ScCo2Si2 (I4/mmm); DFT-PBEsol (remark: without LO-TO splitting); top zone-centre optical mode 492 cm^-1
CaZn$_{2}$P$_{2}$ (calcium zinc phosphide) (P$\bar{3}$m1), uniaxial strain ε = -2% along [0001]; DFT-PBEsol; harmonic average of the effective mass of holes over crystal directions 0.235 m_0; total energy per atom referenced to zero strain 2.868 meV atom⁻¹; uniaxial normal stress (compression negative) -2.361 GPa
Cs2Al2Sn3O10 (C2/m); DFT-r2SCAN; G 59 GPa; elastic modulus (E) 154 GPa
ruthenium monoaluminide (P3m1); DFT-PBE; density of states N(E) averaged over approximately E$_{F}$ ± 0.2 eV 0.615 states/eV per atom; average v$_{F}$ 3.548 10⁵ m/s
BeGa$_{2}$O$_{4}$ (beryllium gallium oxide) (Fd$\bar{3}$m); DFT-PBE; total magnetic moment per atom 0.00 μB per atom
double perovskite Ba$_{2}$DyTaO$_{6}$ (I4/m), temperature: 800; PET-OMat, by heating in classical dynamics; onset temperature of the first change in average crystal symmetry in MD heating runs using a universal machine-learning potential 75 K
RaPbF$_{4}$ (radium lead fluoride) (Cm); DFT-HSE06; volume per atom 19.9 Å³/atom
cuprous chloride (P4$_{2}$/ncm), two-dimensional (2D) nanosheet, 2 layers thick; PET-OMat-S+D3(BJ) (machine-learned potential); cleavage energy E$_{cl}$ 0.35 J/m²
caesium hexachloromolybdate(IV) (I4/mmm); r2SCAN+U+rVV10; mass density 3.59 g/cm^3; formation energy ΔE$_{cp}$ relative to the most competing phases -62 meV atom⁻¹
TaNbB$_{4}$ (tantalum niobium boride) (Cmcm); DFT-r2SCAN; transport spin polarization (negative if minority spins dominate) 0.0 %; minimum plasma frequency over all directions 8.16 eV; maximum directional plasma frequency ω$_{p}$,max 8.26 eV; resistivity × mean free path (ρλ) 6.7 10⁻¹⁶ Ω m²; ρλ along the best axis 6.6 10⁻¹⁶ Ω m²; worst-axis ρλ product 6.8 10⁻¹⁶ Ω m²
zinc-blende indium(III) phosphide, uniaxial strain ε = +2.4% along [111]; HSE03; computed band gap E$_{g}$ 1.12 eV [observed: unstrained InP (F-43m): band gap 1.35 eV (300 K)]
Sb$_{2}$Te (C2/c); r2SCAN+D4; mass density 6.45 g/cm^3; formation energy ΔE$_{cp}$ relative to the most competing phases 98 meV atom⁻¹; N(E$_{F}$) 0.25 per eV per atom
Lu2Ni3B6 (Cmmm); DFT-PBE; mass density 8.74 g/cm^3; formation energy ΔE$_{cp}$ relative to the most competing phases -25 meV atom⁻¹; atomization energy per atom 6.04 eV atom⁻¹; N(E$_{F}$) 0.43 per eV per atom
rhenium(IV) oxide (P4$_{2}$/mnm); DFT-r2SCAN; mass density 11.18 g/cm^3; formation energy ΔE$_{cp}$ relative to the most competing phases 145 meV atom⁻¹; atomization energy per atom 5.91 eV atom⁻¹; N(E$_{F}$) 0.39 per eV per atom [observed: ReO2 (phase not stated): density 11.4 g/cm³ (298 K)]
Ca2Ge2Bi (P4/mbm); PBEsol with the coupling to phonons; γ 3.80 mJ/(mol K²)
tetragonal Ruddlesden-Popper Sr$_{3}$Hf$_{2}$O$_{7}$, (100)-oriented surface; DFT-r2SCAN; E$_{surf}$ 1.14 J/m²